With r2SCAN, we obtain for NaCaZnScSi4O12 [No. 5] a density-of-states mass of conduction electrons of 0.46 m_0, an effective density of states in the conduction band at 300 K of 7.9e+18 cm^-3, an energy of the next conduction band above the lowest one of 0.29 eV, a hole effective mass m_p* of 4.7 m_0, a hole density-of-states effective mass of 6.6 m_0 and a 300 K effective density of valence-band states N_V of 4.2e+20 cm^-3. With HSE06+BSE, we obtain for CaTiF6 [No. 225] (lattice parameters set to CaWF6 values) a binding energy E_bind of the lowest momentum-direct exciton of 3.869 eV, an energy of the lowest optically active exciton of 4.203 eV and a refractive index at λ = 589 nm from the Bethe–Salpeter equation of 1.559. With r²SCAN+rVV10, we obtain for ThH2I2 [R-3m] a formation energy relative to the convex hull of 14 meV atom⁻¹, a cohesive energy of 3.87 eV per atom, a mass density of 6.71 g cm⁻³ and a formation energy E_f calculated with spin–orbit coupling (SOC) of -1.073 eV per atom. In the lab, SiO2 (amorphous) shows a cohesive energy of 1851.5 kJ/mol (298 K, enthalpy of atomisation from thermochemical data). In the lab, SiO2 (amorphous, fused quartz) shows a density of 2200 kg/m³, or 2.2 g/cm³ (298 K). With r2SCAN, we obtain for SiO2 [No. 12] a formation energy relative to the convex hull of 15 meV atom⁻¹, a cohesive energy of 6.46 eV per atom and a mass density of 2.02 g cm⁻³. Experiment gives Ca3Al3TaSi2O14 (P321) a density of 4.04 g/cm³ (langasite type, single crystal, 298 K). Calculations on Ca3Al3TaSi2O14 [P321] with r2SCAN yield a formation energy relative to the convex hull of 13 meV atom⁻¹, a cohesive energy of 6.53 eV per atom, a mass density of 4.02 g cm⁻³ and a formation energy E_f calculated with spin–orbit coupling (SOC) of -3.303 eV per atom. With r²SCAN and r²SCAN+rVV10, we obtain for CdAlAsSe [No. 160] (remark: signs depend on the cell's orientation) a bare electronic contribution to r33 of -2.77 pm/V, a bare electronic contribution to r22 of 1.76 pm/V, a bare electronic contribution to r51 of 1.33 pm/V and a bare electronic contribution to r13 of 1.41 pm/V. Calculations on BaCu2As2 [No. 139] with r2SCAN yield a reflectance (λ = 450 nm) of 29 %, a reflectance (λ = 550 nm) of 32 %, a reflectance (λ = 633 nm) of 34 % and a reflectance (λ = 650 nm) of 34 %. With r2SCAN, we obtain for LaAg2Zn [Cmcm] an E_f of -0.27 eV per atom. With HSE06, we obtain for AgAl5Se8 [P-42m] a theoretical minimum direct energy gap of 2.56 eV and a theoretical E_gap with SO coupling of 2.25 eV. Calculations on C12H12Br2Cl2AuN2 [No. 2] with rVV10 yield an E_f of -0.16 eV per atom. Calculations on FeCm4OS6 [No. 186] with r2SCAN yield a formation energy relative to the convex hull of 40 meV atom⁻¹, a cohesive energy of 5.51 eV per atom, a mass density of 8.51 g cm⁻³, a M_tot of 3 μB per formula unit and a formation energy E_f calculated with spin–orbit coupling (SOC) of -2.127 eV per atom. Calculations on Mo2Co21B6 [No. 225] with r²SCAN+SOC yield a spin magnetization μ₀M of 1.03 T. With PBEsol, we obtain for germanium-site chromium in A15-type V3Ge (site fraction 1/8) a substitution energy of 1.19 eV. With r2SCAN, we obtain for MgCoSi2(170) surface [No. 63] (spin-restricted) a specific surface energy of 1.45 J/m². Calculations on the (001) surface of Zr8Ge8Sb3AsTe4 [Pm] (slab: large) with RPBE yield an E_ad of H using RPBE of -0.06 eV, an energy of adsorption of OH (GGA-RPBE) of 0.30 eV and a RPBE ΔΔE_ads (H − OH) of -0.36 eV. With HSE06, we obtain for NiNbAl2 [No. 123] a theoretical E_g of 0.00 eV.